1. PrRe4B4 (space group P42/n): DFT (PBE) (remark: 4f moments left out) total magnetic moment per formula unit 0.00 μB